{"compound": "monoclinic RbCuCrTe2S", "space_group": "P21/m, no. 11", "method": "r2SCAN+rVV10", "V_zz(Rb) [×10²¹ V/m²]": -4.16, "η_Q(Rb)": 0.88, "magnitude of C_Q(Rb) [MHz]": 13.4, "highest ν_NQR(Rb) [MHz]": 7.54, "V_zz(Cu) [×10²¹ V/m²]": -3.74, "η_Q(Cu)": 0.22}
{"compound": "monoclinic AgMnSnTe3", "space_group": "P21/m, no. 11", "method": "r2SCAN+rVV10", "V_zz(Sn) [×10²¹ V/m²]": 4.68, "η_Q(Sn)": 0.22}